DFT results

[HSEsol] CsMgSb in P6_3/mmc: unit cell volume (6 atoms) = 237.6 Å³
[r2SCAN+U+rVV10] Cl4MnRb in P-1: unit-cell volume = 650.9 Å³, number of formula units Z = 4